{"compound": "BaAu3In", "space_group": "I4mm", "method": "vdW-DF3-opt2", "unit cell volume [Å³]": 255.3, "number of atoms in the cell": 10}
{"compound": "K2CoH5", "space_group": "P4/mmm", "method": "r²SCAN", "unit-cell volume (8 atoms) [Å³]": 112.6}
{"compound": "Cd3ZnSe4", "space_group": "P-43m", "method": "MS-PBEl", "cell volume V [Å³]": 222.9, "number of atoms in the cell": 8, "volume per atom [Å³]": 27.86}
{"compound": "Cu2MnSnSe4", "space_group": "Pmm2", "method": "GGA-PBE", "cell volume V (8 atoms) [Å³]": 194.8}
{"compound": "Cd2As2O7", "space_group": "C2/c", "method": "HISS+SOC", "cell volume V [Å³]": 599.2, "number of atoms in the cell": 44}
{"compound": "zinc-blende TaN", "method": "r²SCAN", "volume of the unit cell (8 atoms) [Å³]": 106.0}
{"compound": "B2 MgLu", "space_group": "Pm-3m", "method": "WC", "unit cell volume [Å³]": 49.66, "number of formula units Z": 1}
{"compound": "Ta2BAs", "space_group": "P6_3/mmc", "method": "GGA-PBE", "volume of the conventional unit cell (8 atoms) [Å³]": 119.0, "volume per atom [Å³]": 14.87}